Simulation summary

r²SCAN gives SrAu3Si (I4mm) a number of electrons in occupied 5d states per Au atom of 9.7, a barycentre of the filled part of the Au 5d band referenced to the Fermi energy of -4.82 eV, a number of electrons in occupied 3p states per Si atom of 3.4 and a barycentre of the filled part of the Si 3p band referenced to the Fermi energy of -3.71 eV. r2SCAN+rVV10 predicts that orthorhombic KZnAuTe<sub>2</sub> (#67) has a number of electrons in occupied 5s states per Te atom of 1.9, a normalized first moment of the occupied Te 5s projected density of states about the VBM of -11.28 eV, a number of electrons in occupied 5p states per Te atom of 4.9 and a normalized first moment of the occupied Te 5p projected density of states about the VBM of -2.57 eV.